Formula & Symmetry & System & Method & Remark & Result \\
\hline
Na5TlF6 & C2/m & - & HSE06 & - & calculated least direct gap 5.59 eV; calculated band gap with spin-orbit coupling 5.23 eV; calculated least direct gap with spin-orbit coupling 5.39 eV \\
cubic MgHe2TiF6 & Fm-3m, no. 225 & - & SevenNet-l3i5 (machine-learned potential) & - & lowest optical phonon at the zone centre (negative if imaginary) 33.56 cm⁻¹ \\
rhombohedral BaSrNH & R3m, no. 160 & - & HSE06 & - & calculated band gap 2.58 eV \\
tetragonal BaTiO3(100) with an orthorhombic CaNb2O4(100) overlayer & - & - & r²SCAN+rVV10 & - & shortest distance across 2.13 Å \\
LaIrIn4 & Cmcm & - & r2SCAN & - & states at the Fermi level 0.34 per eV per atom \\
rhombohedral Zr6RhPt & R-3, no. 148 & - & r2SCAN & - & permittivity at 633 nm (ε1) -6.1; permittivity at 633 nm (ε2) 31 \\
rock-salt ZnO(210) slab & - & top layer a half-occupied layer of ZnO, then ZnO & r2SCAN & - & outer atoms move out from slab middle (Zn) -0.08 Å; outer atoms move out from slab middle (O) 0.02 Å \\
cubic ScIrPtAl & F-43m, no. 216 & - & r2SCAN & - & plasma frequency 5.84 eV; rms Fermi velocity 6.31 ×10⁵ m/s; resistivity times mean free path 9.46 ×10⁻¹⁶ Ω m² \\
tetragonal Y2RuSn & P4/mmm, no. 123 & - & r2SCAN & - & electrons per atom (filled shells, Y 4d) 2.0; band centre from the Fermi level (filled shells, Y 4d) -2.03 eV; electrons per atom (filled shells, Ru 4d) 7.5; band centre from the Fermi level (filled shells, Ru 4d) -1.78 eV; electrons per atom (filled shells, Sn 5s) 1.4; band centre from the Fermi level (filled shells, Sn 5s) -7.37 eV \\
tetragonal Li8N2Te & I41md, no. 109 & silicon substitutional on nitrogen (Si_N) & r²SCAN with HSE06 band edges & further charges may be stable & zero phonon line (hole capture at charge -1) 2.00 eV; relaxation energy (hole capture at charge -1) 0.54 eV; mean phonon energy (hole capture at charge -1) 66 meV; lower bound on the Huang Rhys factor (hole capture at charge -1) 8.2; emission peak if radiative (hole capture at charge -1) 1.46 eV \\
Be_Ge or Be_Si at the Si0.5Ge0.5/Ge(001) heterointerface & - & 1.55×10¹⁴/cm² & HSE06 & the alloy is an ordered stand-in & energy relative to the main interface site (in place of Ge, in the interior of Ge) -0.08 eV; energy relative to the main interface site (in place of Ge, in the third atomic layer of Ge) 0.00 eV; energy relative to the main interface site (in place of Ge, in the second atomic layer of Ge) 0.04 eV; energy relative to the main interface site (in place of Si, in the interior of Si0.5Ge0.5) 0.49 eV \\
chalcopyrite MgSiAs2 & I-42d, no. 122 & - & r2SCAN & - & shear modulus 32 GPa; Young's modulus 83 GPa \\